Rh₁₂BaB₆ (space group R3̄m, No. 166); DFT (r2SCAN); stiffness matrix element C11 323 GPa; stiffness matrix element C12 170 GPa; stiffness matrix element C13 147 GPa; stiffness matrix element C33 361 GPa; stiffness matrix element C44 96.4 GPa; stiffness matrix element C14 -20.4 GPa
SnZrTe₄ (space group Cmc2₁, No. 36), under uniaxial strain of +0.75% in the [010] direction; PET-OMat-S+D3(BJ) (machine-learned potential); V/N 30 A^3/atom
CuLaBaS₃ (space group Pnma, No. 62); DFT (r2SCAN); non-SOC r2SCAN band gap 1.47 eV
Ba₃AlB₃O₉ (space group R3̄, No. 148), F on the O site (F_O), at (0.02, 0.26, 0.19), Wyckoff 18f, defect E_form minimized over allowed chemical potentials; r2SCAN with HSE06 band edges; E_f(q = +1, EF = E_VBM) -2.41 eV
beta-gallia (space group C2/m, No. 12), complex of Hf on the Ga site and In on the Ga site (Hf_Ga–In_Ga); hybrid DFT (HSE06) (remark: shallow levels aren't counted); lowest-energy charge state throughout the bandgap 1 e
Au₂Pt₇Sr₃ (space group R3̄m, No. 166); DFT (r2SCAN) (remark: metallic, and in good metals electrons carry most of the heat); K/μ 2.64; longitudinal wave velocity 3.83 km s⁻¹; transverse elastic wave velocity vt 1.92 km s⁻¹; average acoustic velocity 2.16 km s⁻¹; θD 238 K; minimum lattice thermal conductivity κ_min 0.58 W/(m·K)
SnAuLi (space group P6₃/mmc, No. 194); DFT (r2SCAN); calculated Eg^SOC 0.00 eV
LiNd₆O₁₃B₃F₂ (space group C2/c, No. 15); hybrid DFT (HSE06) (remark: 4f levels left out); calculated direct gap Eg^dir 6.04 eV
Sb₁₁S₁₈ (space group P1, No. 1); r2SCAN+rVV10; bare plasma frequency ωpl 0.96 eV; root-mean-square Fermi velocity 2.17 ×10⁵ m/s; resistivity–mean free path product (ρλ) 125 ×10⁻¹⁶ Ω m²; lowest free-carrier plasma energy 0.27 eV; ωp,max 1.34 eV; resistivity scaling figure of merit ρλ for the best axis 66.9 ×10⁻¹⁶ Ω m²
Sr3Au4Zn2In2 (space group P-3m1); DFT (r2SCAN); In 5p orbital occupancy per atom 2.2; DOS-weighted average of E − EF over occupied In 5p states -2.84 eV
Al2SbP (space group P-4m2), (112) surface; DFT (r2SCAN); γ_surf 0.7 J/m^2
Y2O2BrI (space group P4mm), +6.75% shear strain between [110] and [001]; N12-SX; calculated band-gap energy 4.5 eV